Calculations on SnSiO4 [I41/amd] with GGA-PBE yield a cell volume V (24 atoms) of 263.8 Å³ and a volume per atom of 10.99 Å³.
Calculations on AlFe₂W [Fm-3m, No. 225] with GGA-PBE (remark: not the ground state) yield a volume of the unit cell (16 atoms) of 200.3 Å³.
Calculations on Ga₂In₂O₈Si [C2/m, No. 12] with GGA-PBEsol yield a cell volume V (26 atoms) of 314.1 Å³.
With GGA-PBEsol, we obtain for Cu₄SSe₃Sn₂Te₄Zn₂ [Cm, No. 8] a cell volume V (32 atoms) of 795.1 Å³.